First-principles data

## orthorhombic TiVW2N2 in C222, no. 21
PBE results
unit cell volume: 280.1 Å³
number of formula units Z: 4

## monoclinic BaCa2Ag3O6 in C2/m, no. 12
r²SCAN results
unit cell volume (Z = 2): 350.1 Å³

## SrC2-II in C2/c, no. 15
LDA results
volume of the conventional unit cell (12 atoms): 216.6 Å³
volume per atom: 18.05 Å³

## monoclinic PbZnUO5 in C2/c, no. 15
r²SCAN results
unit cell volume: 502.4 Å³
number of atoms in the cell: 32
volume per atom: 15.70 Å³

## tetragonal Cd4HgSeTe4 in I-4, no. 82
HSE06 results
cell volume V: 679.5 Å³
number of formula units Z: 2
volume per atom: 33.98 Å³

## Sc4Ru8Ga2AlIn in I4/mmm
r²SCAN results
unit-cell volume (32 atoms): 488.0 Å³

## orthorhombic NaV2O5 in Pmn21, no. 31
PBE+U results
cell volume V (Z = 2): 214.7 Å³
volume per atom: 13.42 Å³

## tetragonal LiCuAg2Cl4 in I-42m, no. 121
r²SCAN results
unit cell volume: 365.6 Å³
number of formula units Z: 2
volume per atom: 22.85 Å³

## tetragonal In3WTe2 in I4/mmm, no. 139
r²SCAN results
unit cell volume (Z = 2): 348.9 Å³
volume per atom: 29.08 Å³

## monoclinic Pb4STe3 in Pm, no. 6
MACE-MPA-0 (machine-learned potential) results
conventional cell volume: 271.3 Å³
number of formula units Z: 1
volume per atom: 33.91 Å³

## cubic MgScPdCu in F-43m, no. 216
BEEF-vdW results
volume of the conventional unit cell: 275.3 Å³
number of atoms in the cell: 16

## rhombohedral NaBiTe2 in R-3m, no. 166
r²SCAN results
volume of the unit cell (hexagonal axes): 396.2 Å³
number of atoms in the cell: 12

## rhombohedral MnCN2 in R-3m, no. 166
r²SCAN results
volume of the conventional unit cell (hexagonal axes, 12 atoms): 136.7 Å³
volume per atom: 11.39 Å³

## ZnCd5Se3S3 in Pm
Stillinger-Weber (force field) results
volume of the conventional unit cell: 304.6 Å³
number of atoms in the cell: 12
volume per atom: 25.38 Å³

## orthorhombic VSe5 in Cmcm, no. 63
r²SCAN+rVV10 results
conventional cell volume (Z = 4): 572.6 Å³
volume per atom: 23.86 Å³

## orthorhombic AuAg2In3 in Amm2, no. 38
PET-OMat-S (machine-learned potential) results
cell volume V (12 atoms): 256.6 Å³
volume per atom: 21.39 Å³